Simulation summary

Within r²SCAN, PtNi3V6 [Amm2, No. 38] (under an applied pressure of 8 GPa) is found to have a longest distance from Pt to its first shell of neighbours of 2.649 Å and a change in volume of -3.259 %.